GGA-PBEsol run on monoclinic AlGaS3 (Cc, No. 9) finished: E_form = -0.88 eV per atom
AFQMC run on monoclinic KO (C2/m, No. 12) finished: energy of cohesion = 2.941 eV per atom
HSE run on tetragonal BeCd2HgTe4 (I-42m, No. 121) finished: highest Gamma-point phonon wavenumber of the calculated cell = 424.8 cm⁻¹, E_mix (ref. BeCd3Te4 and BeHg3Te4, both I-42m) = 0.818 meV atom⁻¹
optB88-vdW run on hcp Re finished: bulk elastic modulus = 362 GPa [measured: bulk modulus = 372 GPa (300 K)]
r2SCAN with HSE06 band edges run on orthorhombic ZnAs (Pbca, No. 61), Si dopant on an As site (Si_As), at the allowed chemical potentials that minimize its formation energy finished: E_form (E_F at midgap) = 0.98 eV
r²SCAN run on hexagonal LaFe5 (P6/mmm, No. 191) finished: net magnetization = 2.06 μB per atom
r2SCAN+rVV10 run on BiOCl/WSTe heterobilayer (remark: unreliable, as it has next to no gap) finished: interface binding energy = 14.3 meV/Å², interlayer distance = 3.60 Å, interface dipole barrier = 0.0994 eV
r²SCAN run on cubic HfZr3C4 (Pm-3m, No. 221) finished: maximum phonon wavenumber = 684 cm⁻¹, average phonon frequency = 370 cm⁻¹, θ_D (from mean phonon frequency) = 710 K, width of the widest forbidden frequency range between phonon bands = 69 cm⁻¹, zero-point energy (ZPE) = 68.8 meV atom⁻¹, specific isochoric heat capacity c_v at T = 298 K = 0.301 kJ/(kg K)
r2SCAN + SOC run on trigonal ZnB2C8N8 (P-3m1, No. 164) finished: spin-orbit-induced spin splitting in the valence band = 0.00 meV, coefficient α of the SOC-induced valence-band spin splitting = 0.00 eV Å, magnitude of the conduction-band spin splitting = 0.00 meV, CB spin-splitting coefficient α = 0.00 eV Å
r²SCAN run on trigonal BiNiIO6 (P-31c, No. 163) finished: electron effective mass in the ab plane = 0.99 m_e, effective electron mass in the c direction = 0.79 m_e
r2SCAN with HSE06 band edges run on TiO2(B), Ti-site vacancy (V_Ti), site multiplicity 4, Wyckoff letter i, coordinates 0.19, 0, 0.78 finished: ZPL energy for electron capture by the -1 charge state = 2.28 eV, d_FC (electron capture, initial charge state -1) = 1.55 eV, mean phonon energy ħω for electron capture at q = -1 = 67 meV, classical NMP barrier (e⁻ capture, initial charge state -1) = 0.09 eV
r²SCAN run on SrY3V4O16 (P-4m2) finished: net magnetization = 0.04 μB per atom
HSE run on tetragonal Sc6CuAuIn4 (I4/mmm, No. 139), biaxial ε_∥ = +3%, (001) plane finished: volume per atom = 21.6 Å³ per atom
r²SCAN run on Cd3BeS4 (I-42m) finished: electron effective mass in the ab plane = 0.21 m_e, effective electron mass in the c direction = 0.23 m_e
HSE run on AgNiZn2 (P4/mmm) finished: lowest zone-center optical phonon frequency (negative if imaginary) = 112.2 cm⁻¹
r2SCAN+rVV10 run on orthorhombic Cs5SbS4Br2 (Amm2, No. 38) finished: absolute value of the nuclear quadrupole coupling constant of bromine = 27.4 MHz, highest pure quadrupole resonance frequency of bromine = 13.7 MHz